DFT results

PET-OMat-S (machine-learned potential) gives TcPd2PtO6 (space group Cmmm) (remark: without LO-TO splitting) a highest phonon wavenumber at q = 0 (without LO–TO splitting) of 608 cm^-1.
r2SCAN+rVV10 gives Ga₃AsTe₃ (space group Pmn2₁, no. 31) an average Bader volume of Ga of 17.7 Å³, an average Bader volume of As of 29.5 Å³ and an average Bader volume of Te of 38.9 Å³.
rVV10 gives a nanosheet of ordered SnS₁.₂Se₀.₈ (space group C2/m, no. 12) (1 layer) a cleavage energy of 0.36 J/m^2.
DFT (r2SCAN) predicts that Au8Ga (space group Immm) has a lightness (L*) of 85, an a* of 8, a b* coordinate in CIELAB colour space of 17 and a C* of 19.
r2SCAN with HSE06 band edges predicts that a carbon-on-oxygen substitution in Y₃O₄Br (space group Cmcm, no. 63) (site 8f at 0 0.27 0.09) (remark: further charges may be stable) has a PL FWHM (300 K, hole capture, initial charge 0) of 0.78 eV.
r2SCAN+rVV10 predicts that Ca₁₂Bi₄PN₃ (space group Im-3m, no. 229) has a bulk elastic modulus of 55 GPa.
DFT (r2SCAN) predicts that orthorhombic perovskite LaTiO₂N (space group Imma, no. 74) has a La 5d orbital occupancy per atom of 1.2, a DOS-weighted average of E − E_VBM over occupied La 5d states of -3.30 eV, a La 4f orbital occupancy per atom of 0.2, a DOS-weighted average of E − E_VBM over occupied La 4f states of -2.12 eV, a Ti 3d orbital occupancy per atom of 2.0 and a DOS-weighted average of E − E_VBM over occupied Ti 3d states of -3.77 eV.
HSE06 + spin-orbit coupling predicts that conduction electrons in monoclinic LaTaO₄ has a thermopower at 900 K for a doping level of 1e+18 cm⁻³ of -763 μV/K, a thermopower at 900 K for a doping level of 1e+19 cm⁻³ of -564 μV/K, a thermopower at 900 K for a doping level of 1e+20 cm⁻³ of -366 μV/K and a thermopower at 900 K for a doping level of 1e+21 cm⁻³ of -170 μV/K.
r2SCAN shifted to the HSE06 gap gives Na₂MnUSe₄ (sodium manganese uranium selenide) (space group P2/m, no. 10) a calculated absorption threshold measured from the band-gap energy of 0.39 eV, an E_onset (direct absorption, α = 10/μm) of 2.80 eV, an α_direct at λ = 589 nm of 0.00 per μm and an ideal solar cell efficiency for a 0.5 μm thick absorber with direct absorption only of 12.6 %.
DFT (r2SCAN) predicts that AuInS₂ (gold indium sulfide) (space group R-3m, no. 166) (at 300 K) has a median phonon mean free path for heat conduction of 87 nm, a median phonon group velocity (heat-carrying modes) of 2.1 km/s and a κ-weighted median phonon relaxation time of 48 ps.
DFT (r2SCAN) predicts that the Ba-Ni-Sn compound BaNiSn (space group C2/m, no. 12) has a single-crystal elastic constant C44 of 23.2 GPa, a single-crystal elastic constant C55 of 15.1 GPa, a single-crystal elastic constant C66 of 25.5 GPa, a single-crystal elastic constant C15 of 12.1 GPa, a single-crystal elastic constant C25 of 8.1 GPa and a single-crystal elastic constant C35 of -2.8 GPa.
DFT (r2SCAN) predicts that Zn₂Al₂S₅ (zinc aluminum sulfide) (space group C2, no. 5) has an enthalpy of formation of -1.14 eV atom⁻¹.